According to r2SCAN+rVV10, SrCaCo intermetallic (space group C2/m, monoclinic) has a conventional cell volume of 407.4 Å³ and a number of atoms in the cell of 12.
At the SOGGA level, the mercury tin zinc telluride HgSn2ZnTe4 (space group C2/m, monoclinic) shows a cell volume V of 432.7 Å³ and a number of formula units Z of 2.
According to SG4, HfTiIr2Ag2Ga2 (space group P-4m2) has a unit cell volume of 125.0 Å³ and a number of formula units Z of 1.
According to r²SCAN, the calcium platinum aluminum silicide CaPt2AlSi (space group P4/nmm, tetragonal) has a unit-cell volume of 179.1 Å³, a number of formula units Z of 2 and a volume per atom of 17.91 Å³.
At the MACE-MPA-0 (machine-learned potential) level, Co3Ni4Cu3 intermetallic (space group P3m1, trigonal) shows a volume of the conventional unit cell of 111.9 Å³ and a number of atoms in the cell of 10.
According to r2SCAN+rVV10, Cl2CsI3Li4 (space group P-4m2, tetragonal) has a volume of the unit cell of 282.3 Å³ and a number of atoms in the cell of 10.
At the MACE-MPA-0 (machine-learned potential) level, RuNi intermetallic (space group P-3m1, trigonal) shows a volume of the unit cell of 50.38 Å³, a number of atoms in the cell of 4 and a volume per atom of 12.59 Å³.
According to PBE, the lithium barium titanium hydride LiBaTiH6 (space group F-43m, cubic) has a unit-cell volume of 493.3 Å³, a number of formula units Z of 4 and a volume per atom of 13.70 Å³.
According to MACE-MPA-0 (a learned potential that was trained on PBE), at its own relaxed structure and not DFT's, monoclinic bismuth(III) oxide has a cell volume V of 344.8 Å³ and a number of formula units Z of 4.
At the BLYP level, MnGa4 intermetallic (space group Im-3m, cubic) shows a unit cell volume (Z = 2) of 186.9 Å³ and a volume per atom of 18.69 Å³.
According to r²SCAN, wolframite indium tantalate (space group P2/c, monoclinic) has a unit cell volume of 145.1 Å³ and a number of atoms in the cell of 12.
At the WC level, Pd3In (space group Pm-3m) shows a cell volume V of 63.46 Å³ and a number of atoms in the cell of 4.
At the r²SCAN level, HoIrSb (space group P-62m) shows a unit cell volume (9 atoms) of 187.4 Å³.
At the r2SCAN+rVV10 level, AsCd2Se2Y (space group P-3m1, trigonal) shows a cell volume V (6 atoms) of 164.7 Å³.
According to SevenNet-l3i5 (machine-learned potential), V3Cu intermetallic (space group Cmmm, orthorhombic) has a cell volume V (8 atoms) of 105.4 Å³.
At the HSEsol level, Zn2Sc6O (space group Fm-3m) shows a conventional cell volume (Z = 4) of 657.7 Å³.